Q: What does r2SCAN+rVV10 give for TmLiSiO₄ in #62?
A: The unit cell volume is 321.4 Å³, the number of atoms in the cell is 28 and the volume per atom is 11.48 Å³.

Task: estimate the DFT (PBEsol) result for Li2AuH5 in I4mm.
Answer: unit cell volume (Z = 2) 146.9 Å³